First-principles data

compound; symmetry; system; functional; remark; result
β-Ga2O3; C2/m; Al on Ga's site next to Be on Ga's site; HSE; -; "(1+/0) thermodynamic transition level above the valence band edge 0.57 eV; (1+/0) thermodynamic transition level below the conduction band edge 3.61 eV; (0/1-) thermodynamic transition level above the valence band edge 1.21 eV; (0/1-) thermodynamic transition level below the conduction band edge 2.97 eV"
CuZnGaSe3; Cm; -; r²SCAN; -; bulk elastic modulus 67 GPa
MgIn30TcSe40S8; No. 1; -; HSE; -; calculated Eg 0.8 eV
RbAgAuCl6; No. 1; -; r2SCAN+rVV10; -; modulus of the Ag atomic spin moment with SO coupling 0.35 μB
MgIr3Si7; R-3c; -; r²SCAN; -; bulk elastic modulus 183 GPa
In4NPAs2; No. 115; -; GGA-PBEsol; without LO-TO splitting; top zone-centre optical mode 380 cm-1
Li3BiS3; No. 148; -; r²SCAN; -; "energy above the convex hull 31 meV per atom; cohesive energy (E_coh) 3.37 eV atom⁻¹; ρ 3.78 g/cc; heat of formation with spin-orbit effects included -1.049 eV atom⁻¹"
BiSb2Te4; R-3m; -; the RPA on formation and cohesion (on r2SCAN's orbitals); -; "cohesive energy in the random-phase approximation 2.47 eV atom⁻¹; ΔEf^RPA -0.063 eV atom⁻¹"
C11H12F2O4; No. 5; -; r2SCAN + spin-orbit coupling; -; "valence-band spin-splitting energy 0.00 meV; CB spin splitting 0.00 meV"
Pb7SiC4; No. 156; -; LDA; -; electronic DOS in a window of about ±0.4 eV centered on the Fermi energy 0.309 states/eV per atom
MnRhGe4; I4/mcm; -; r²SCAN; -; "ρ 7.62 g/cc; ΔE vs. competing phases 148 meV per atom; cohesive energy (E_coh) 4.15 eV atom⁻¹; electronic density of states at the Fermi level N(EF) 0.46 per eV per atom"
ScAsO3; No. 160; -; HSE; -; "calculated lowest direct bandgap 5.79 eV; calculated SOC-corrected band gap 5.66 eV"
AgAuTe; No. 12; -; SCAN+rVV10; doubtful: it includes the strain energy of another functional's geometry; formation energy -0.1 eV atom⁻¹
CaTiPt2Al; No. 119; -; r²SCAN; -; "absorption cross section per unit volume of a small sphere in water from 400 to 700 nm 16 μm²/μm³; absorption cross section per unit volume of a small sphere in water from 700 to 1350 nm 6.9 μm²/μm³"
Sc3Zr3MnTe2; No. 189; -; r²SCAN; -; "tellurium 5s occupation number per atom 1.7; centroid of the occupied Te 5s PDOS (EF = 0) -12.87 eV; tellurium 5p occupation number per atom 4.5; centroid of the occupied Te 5p PDOS (EF = 0) -4.72 eV"
Mg2Ga2Te2S3; No. 164; -; r2SCAN+rVV10; -; "Mg root mean square displacement (1D RMSD) at 0 K 0.064 Å; Ga root mean square displacement (1D RMSD) at 0 K 0.045 Å; Te root mean square displacement (1D RMSD) at 0 K 0.040 Å; S root mean square displacement (1D RMSD) at 0 K 0.055 Å"
Zn5SeS4; No. 119; Al incorporated on the Zn sublattice (Al_Zn), Wyckoff site 4e at 0, 0, 0.4, growth conditions giving the lowest defect formation energy; r2SCAN with HSE06 band edges; -; formation energy with the Fermi level at midgap -0.27 eV
Co2FeAl(100) (Fm-3m)/Li2O(111) (Fm-3m) junction; -; -; r2SCAN+rVV10; this method failed a lab check: work of separation; interface separation energy 0.980 J/m^2
LaCe2O4I; No. 123; -; r2SCAN+U; -; "cerium 4f occupation number per atom 1.2; centre of gravity of the occupied Ce 4f states with respect to the top of the valence band -0.57 eV; oxygen 2p occupation number per atom 4.7; centre of gravity of the occupied O 2p states with respect to the top of the valence band -3.94 eV; iodine 5p occupation number per atom 5.4; centre of gravity of the occupied I 5p states with respect to the top of the valence band -4.53 eV"
amorphous La2O3-TiO2 (molar ratio 36.1:63.9); -; -; r2SCAN+rVV10; "a learned potential made the glass; this method failed its lab check; its conductivities tend to be low"; kAF (T = 600 K) 0.917 W m-1 K-1
ZnAlSbTe; No. 160; vacancy on the Sb sublattice (V_Sb), under the most favorable growth conditions for the defect; r2SCAN+rVV10 with HSE06 band edges; further charges may be stable; formation energy with the Fermi level at midgap 2.91 eV
Si2O3(OH)2; No. 5; -; r2SCAN+rVV10; -; "hole DOS effective mass 9.8 m0; valence-band effective DOS at 300 K 7.8e+20 cm⁻³; valence-band separation Ev1 − Ev2 0.04 eV"
MnCrO3; No. 2; -; r2SCAN+U; -; calculated lowest direct bandgap 1.44 eV
Cu2ZnGaSi2P3S3; P31; -; r2SCAN+rVV10; -; "ρ 3.85 g/cc; ΔE vs. competing phases 26 meV per atom; cohesive energy (E_coh) 4.06 eV atom⁻¹"